First-principles data

With r2SCAN+U, we obtain for the (110) surface of Fe4Si5O5(PO4)(P2O7)5 (space group P1) (remark: may be polar) a surface energy σ of 1.10 J/m^2.